Calculated properties

We ran DFT (r2SCAN) on AgV3O8 in P21/m and found that its unit cell volume is 298.8 Å³, its number of formula units Z is 2 and its volume per atom is 12.45 Å³. When WPo$_3$O$_9$ in R$\bar{3}$ is calculated with DFT (r2SCAN), the unit cell volume (hexagonal axes) is 1093 Å³ and the number of atoms in the cell is 78.